DFT results

We ran r2SCAN+rVV10 on C₁₂H₄Cl₄S₄ (P2₁/c) and found that its n-type DOS effective mass is 12 m_0, its conduction-band effective DOS at 300 K is 9.9e+20 per cm³, its splitting between the lowest and second-lowest conduction bands is 0.00 eV, its effective mass of a hole (m*_h) is 11 m_0, its hole density-of-states effective mass is 8.6 m_0 and its effective density of states in the valence band at 300 K is 6.3e+20 per cm³.
We ran r2SCAN+rVV10 on P₃N₃Br₃F₃ (Cmc2₁) and found that its n-type DOS effective mass is 1.1 m_0, its conduction-band effective DOS at 300 K is 2.8e+19 per cm³, its splitting between the lowest and second-lowest conduction bands is 0.10 eV, its effective mass of a hole (m*_h) is 7.2 m_0, its hole density-of-states effective mass is 6.6 m_0 and its effective density of states in the valence band at 300 K is 4.2e+20 per cm³.